First-principles data

Task: estimate the r2SCAN result for MgRh3In2 (#65).
Answer: conventional cell volume (24 atoms) 380.9 Å³ and volume per atom 15.87 Å³

Task: estimate the r2SCAN result for CaLaCu (#63).
Answer: cell volume 372.1 Å³ and number of formula units Z 4

Task: estimate the r²SCAN-L result for Tl3AsSe3 (#160).
Answer: unit cell volume (hexagonal axes) 639.9 Å³, number of atoms in the cell 21 and volume per atom 30.47 Å³

Task: estimate the PBEsol result for Al2AsP (#115).
Answer: volume of the conventional unit cell 86.49 Å³, number of formula units Z 1 and volume per atom 21.62 Å³

Q: What does r2SCAN give for Ti5AlSn2 (I4/mcm)?
A: The unit cell volume is 578.6 Å³ and the number of atoms in the cell is 32.

Q: What does MACE-MPA-0 (machine-learned potential) give for SbAs3Ta4O16 (P2)?
A: The unit cell volume (Z = 1) is 334.8 Å³.

Task: estimate the PBEsol result for TaFe (Pm-3m).
Answer: unit cell volume (2 atoms) 27.75 Å³

Task: estimate the EAM (force field) result for Ta2MoPt (P4/mmm).
Answer: unit cell volume (Z = 1) 68.34 Å³

Q: What does r²SCAN+rVV10 give for C16H14OS (#7)?
A: The cell volume V is 608.6 Å³ and the number of formula units Z is 2.

Q: What does r2SCAN give for Ba3GeO (#221)?
A: The volume of the conventional unit cell is 155.0 Å³ and the number of atoms in the cell is 5.

Q: What does r2SCAN give for Ti2W2Cu3 (#156)?
A: The conventional cell volume is 97.77 Å³ and the number of formula units Z is 1.

Task: estimate the MACE-MPA-0 (machine-learned potential) result for TlGaSeTe (#38).
Answer: cell volume V 977.7 Å³ and number of atoms in the cell 32

Q: What does PBE give for Rb2CuVS4 (Fddd)?
A: The volume of the unit cell is 1791 Å³ and the number of formula units Z is 8.

Q: What does r2SCAN give for SmCuO3 (R-3c)?
A: The cell volume (hexagonal axes, Z = 6) is 328.5 Å³.

Q: What does PBEsol give for BaPd2Ge2 (#139)?
A: The cell volume (10 atoms) is 211.8 Å³.

Task: estimate the r2SCAN result for LaMnFeSn2 (#119) (remark: not the ground state).
Answer: unit cell volume (10 atoms) 230.4 Å³

Q: What does r²SCAN+rVV10 give for Ti2NbCu (#129)?
A: The cell volume is 125.8 Å³ and the number of atoms in the cell is 8.

Task: estimate the LDA result for MgSeO4 (#82).
Answer: volume of the unit cell 212.3 Å³ and number of formula units Z 2

Task: estimate the r2SCAN result for Cr5C3 (#166).
Answer: unit cell volume (hexagonal axes) 247.7 Å³, number of formula units Z 3 and volume per atom 10.32 Å³

Q: What does LDA give for wurtzite AlAs (#186)?
A: The unit-cell volume (4 atoms) is 89.50 Å³.

Q: What does SevenNet-0 (machine-learned potential) give for Hf3SiO8 (#12)?
A: The volume of the conventional unit cell (Z = 2) is 275.2 Å³.

Task: estimate the PBE result for K2PtAs2 (Cmcm).
Answer: volume of the conventional unit cell 582.6 Å³, number of formula units Z 4 and volume per atom 29.13 Å³

Task: estimate the r2SCAN result for KCu3Zr2O6 (#12).
Answer: unit cell volume (Z = 2) 354.0 Å³ and volume per atom 14.75 Å³

Q: What does AM05 give for NiCo2Al3 (P4/mmm)?
A: The volume of the conventional unit cell (Z = 1) is 68.77 Å³.

Q: What does PET-OMAD-S (machine-learned potential) give for AgGeP (#160)?
A: The cell volume (hexagonal axes) is 194.1 Å³ and the number of formula units Z is 3.

Q: What does CHGNet 0.3.0 (machine-learned potential) give for ScNi2Si2 (#139)?
A: The conventional cell volume is 138.8 Å³, the number of formula units Z is 2 and the volume per atom is 13.88 Å³.

Q: What does r2SCAN give for KAlZr2O6 (#38)?
A: The volume of the conventional unit cell (Z = 2) is 359.1 Å³.

Task: estimate the r2SCAN result for tetragonal Mn2NiGa (I-4m2).
Answer: unit-cell volume (Z = 2) 102.5 Å³

Q: What does SevenNet-l3i5 (machine-learned potential) give for LiTiO2 (#166)?
A: The volume of the unit cell (hexagonal axes) is 138.0 Å³, the number of formula units Z is 3 and the volume per atom is 11.50 Å³.

Q: What does r²SCAN+U give for Mn2O3(OH) (#11)?
A: The cell volume V is 124.7 Å³ and the number of atoms in the cell is 14.

Task: estimate the r2SCAN result for Co3IrPt4 (Pmma).
Answer: unit cell volume 221.6 Å³ and number of formula units Z 2

Task: estimate the r2SCAN result for Zr4RhCu (#97).
Answer: cell volume V (Z = 2) 231.7 Å³